First-principles data

diamond-cubic germanium was studied in r2SCAN, where its volume of the conventional unit cell (8 atoms) equals 183.5 Å³. MgCu3 (R-3m) was studied in PET-OMAD-S (machine-learned potential), where its volume of the conventional unit cell (hexagonal axes) equals 158.0 Å³, its number of atoms in the cell equals 12 and its volume per atom equals 13.17 Å³. 1T-VSe2 (P-3m1) was studied in r2SCAN+rVV10, where its volume of the conventional unit cell equals 61.77 Å³ and its number of formula units Z equals 1. layered LiTiO$_2$ (R$\bar{3}$m) was studied in r2SCAN, where its volume of the conventional unit cell (hexagonal axes) equals 109.4 Å³ and its number of formula units Z equals 3.